Simulation summary

r²SCAN run on BiHfLiS4 in Imma finished: conventional cell volume (28 atoms) = 664.4 Å³, volume per atom = 23.73 Å³
GFN1-xTB (tight binding) run on B3N2P in Cm finished: conventional cell volume = 187.8 Å³, number of atoms in the cell = 24, volume per atom = 7.825 Å³
SevenNet-0+D3(BJ) (machine-learned potential) run on BiS3Sb3Te3 in Cm finished: conventional cell volume = 558.6 Å³, number of atoms in the cell = 20
r2SCAN+rVV10 run on Cs2GdS4Sc in P-3m1 finished: conventional cell volume (Z = 1) = 218.7 Å³